Simulation summary

Nb8Ni3Ru in C2/m, ε_biax = -2% in the (001) plane by DFT (PBEsol) -> frequency of the lowest Γ-point optical mode (negative values denote imaginary frequencies) 84.08 cm⁻¹
P-4m2 InGaP2(112) [zincblende (110)] on I-42d CuGaSe2(110), fit 2 by r2SCAN+rVV10 with dielectric-dependent hybrid r2SCAN band edges (remark: not checked against measurements) -> valence band offset E_v(InGaP2) − E_v(CuGaSe2) -0.18 eV, conduction band offset E_c(InGaP2) − E_c(CuGaSe2) 0.40 eV
ZrAgInAl in Pmmm by DFT (PBEsol) (remark: without LO-TO splitting) -> highest phonon wavenumber at q = 0 (without LO–TO splitting) 289 cm⁻¹
LaCu2Ga5 in Immm by DFT (r2SCAN) -> ρλ along the worst axis 22.2 ×10⁻¹⁶ Ω m²
Na2BeF4 in P2_1/c by DFT (r2SCAN) -> mean phonon frequency ⟨ω⟩ for Na atoms 195 cm⁻¹, mean phonon frequency ⟨ω⟩ for Be atoms 736 cm⁻¹, mean phonon frequency ⟨ω⟩ for F atoms 292 cm⁻¹
Ir2VGa in P4/mmm by DFT (r2SCAN) -> density of states at the Fermi level 0.39 per eV per atom
Zr2Si in P4/nmm by WC (remark: doubtful: it includes the strain energy of another functional's geometry) -> formation energy from the elements -0.72 eV atom⁻¹ [expt.: Zr2Si (I4/mcm): formation enthalpy = -210 kJ/mol (298 K)]
GeCl3F3Si in C2/m, pressurized to 3 GPa by r2SCAN+rVV10+SOC -> cell volume per atom 19.2 Å3/atom
Y3Ni4P4 in Immm by DFT (r2SCAN) -> free-carrier plasma frequency 2.90 eV, v_F,rms 3.54 ×10⁵ m/s, ρ_0 × λ 21.5 ×10⁻¹⁶ Ω m², smallest principal plasma frequency 1.37 eV, Drude plasma energy (maximum over directions) 3.50 eV, ρλ product along the best axis 15.6 ×10⁻¹⁶ Ω m²
SrPd(PO4)2 in P-3 by DFT (r2SCAN) -> elastic stiffness C11 141 GPa, elastic stiffness C12 31.5 GPa, elastic stiffness C13 44.8 GPa, elastic stiffness C33 90.9 GPa, elastic stiffness C44 52.8 GPa, elastic stiffness C14 11.5 GPa
La2InSi in P4/mmm by DFT (PBEsol) -> bulk modulus B_0 62 GPa
MgCoO3 in Cmcm by DFT (r2SCAN) -> calculated density 5.06 g/cm3, energy relative to the most stable decomposition products 108 meV atom⁻¹, atomisation energy per atom 4.77 eV atom⁻¹